Computed values

With N12, we obtain for Cs1 F6 Ge2 Na1 (Pm) a cell volume of 239.6 Å³, a number of formula units Z of 1 and a volume per atom of 23.96 Å³.